DFT results

Task: estimate the HSE result for Ca2N2Cl (space group No. 15) (remark: without LO-TO splitting).
Answer: highest phonon wavenumber at q = 0 (without LO–TO splitting) 1330 1/cm